{"compound": "SnRuAu₂", "space_group": "P4/mmm, no. 123", "method": "r²SCAN", "total magnetic moment per formula unit [μB]": 0.00}
{"compound": "Mn₂RbTe₂", "space_group": "Fmmm, no. 69", "method": "r²SCAN", "total magnetic moment per formula unit [μB]": 0.00}
{"compound": "SiS2", "space_group": "P21/c", "method": "vdW-DF-cx", "total magnetic moment per formula unit [μB]": 0.00}
{"compound": "CoCu₂Br₄", "space_group": "I-42m, no. 121", "method": "GGA-PBEsol", "remark": "other calculations of this phase find no net moment", "total magnetic moment per formula unit [μB]": 3.00}
{"compound": "VHfS₄", "space_group": "P-4m2, no. 115", "method": "GGA-PBEsol", "remark": "another spin order may be lower", "total magnetic moment per formula unit [μB]": 1.02}
{"compound": "InErNa₂Te₄", "space_group": "R-3m, no. 166", "method": "optB86b-vdW", "remark": "4f moments left out", "total magnetic moment per formula unit [μB]": 0.00}
{"compound": "epsilon-Cu₁₅Si₄", "method": "r²SCAN", "total magnetic moment per formula unit [μB]": 0.00}
{"compound": "Pt₆CrZr", "space_group": "P4/mmm, no. 123", "method": "GGA-PBEsol", "remark": "other calculations of this phase find no net moment", "total magnetic moment per formula unit [μB]": 2.86}
{"compound": "defect chalcopyrite cobalt thiogallate", "method": "LMBJ", "remark": "other calculations of this phase find no net moment", "total magnetic moment per formula unit [μB]": 3.00}
{"compound": "GaMnMoC", "space_group": "P6₃mc, no. 186", "method": "r²SCAN", "total magnetic moment per formula unit [μB]": 2.1}
{"compound": "Cd₃Tm", "space_group": "Pm-3m, no. 221", "method": "PBEsol+SOC", "remark": "another spin order may be lower", "total magnetic moment per formula unit [μB]": 1.07}
{"compound": "Sr2NiTeO6", "space_group": "I4/m", "method": "GGA-PBEsol", "remark": "not the ground state", "total magnetic moment per formula unit [μB]": 2.0}
{"compound": "CdP2", "space_group": "P63/mmc", "method": "optB86b-vdW", "total magnetic moment per formula unit [μB]": 0.00}
{"compound": "Ni₁₅HfGe₄", "space_group": "P4/mmm, no. 123", "method": "r²SCAN", "remark": "the magnetic order is undecided", "total magnetic moment per formula unit [μB]": 0.34}
{"compound": "RuCrLaP₂", "space_group": "I-4m2, no. 119", "method": "r²SCAN", "total magnetic moment per formula unit [μB]": 0.00}
{"compound": "MnV2O7", "space_group": "R-3", "method": "r2SCAN+U", "total magnetic moment per formula unit [μB]": 0.00}
{"compound": "CuNa₂F₅", "space_group": "P4/m, no. 83", "method": "r²SCAN", "total magnetic moment per formula unit [μB]": 0.00}
{"compound": "BiPd₆Pm", "space_group": "P4/mmm, no. 123", "method": "r²SCAN", "remark": "4f moments left out", "total magnetic moment per formula unit [μB]": 0.00}
{"compound": "LuRh₂Mn", "space_group": "Fm-3m, no. 225", "method": "RPBE", "total magnetic moment per formula unit [μB]": 4.42}
{"compound": "Na₄SiSe₄", "space_group": "P-42₁c, no. 114", "method": "GGA-PBE", "total magnetic moment per formula unit [μB]": 0.00}
{"compound": "Zn₂Cu₂ScYP₄", "space_group": "P3m1, no. 156", "method": "r²SCAN", "total magnetic moment per formula unit [μB]": 0.00}
{"compound": "Bi₄PdSrNa₂", "space_group": "P4/nmm, no. 129", "method": "r2SCAN+rVV10", "total magnetic moment per formula unit [μB]": 0.00}
{"compound": "Sn₂Te₃", "space_group": "R-3m, no. 166", "method": "r²SCAN", "total magnetic moment per formula unit [μB]": 0.00}
{"compound": "PuLa₂B₆C₃", "space_group": "R-3m, no. 166", "method": "PBEsol+SOC", "remark": "not the ground state", "total magnetic moment per formula unit [μB]": 4.3}
{"compound": "ZnNiSb", "space_group": "F-43m, no. 216", "method": "r²SCAN", "total magnetic moment per formula unit [μB]": 0.00}
{"compound": "PtLi₂F", "space_group": "P6₃/mmc, no. 194", "method": "r2SCAN+rVV10", "total magnetic moment per formula unit [μB]": 0.00}
{"compound": "BiIrSe", "space_group": "Pca21", "method": "r2SCAN+rVV10", "total magnetic moment per formula unit [μB]": 0.00}
{"compound": "GaAg₂EuGe", "space_group": "I4mm, no. 107", "method": "GGA-PBEsol", "remark": "another spin order may be lower", "total magnetic moment per formula unit [μB]": 6.82}
{"compound": "Al2TiO5", "space_group": "C2/c", "method": "r²SCAN", "total magnetic moment per formula unit [μB]": 0.00}
{"compound": "Ir₃Fe", "space_group": "P6₃/mmc, no. 194", "method": "GGA-PBEsol", "remark": "not the ground state", "total magnetic moment per formula unit [μB]": 2.51}
{"compound": "PtBaKSb", "space_group": "Ama2, no. 40", "method": "GGA-PBEsol", "total magnetic moment per formula unit [μB]": 0.00}
{"compound": "Pd₈VTi", "space_group": "P4/m, no. 83", "method": "GGA-PBEsol", "total magnetic moment per formula unit [μB]": 0.20}